Calculations on Al8Ni3Rh3Ru2 (P4/mmm) (+0.5% biaxial strain in the (001) plane) with PBEsol yield a volume of 12.7 Å³ per atom.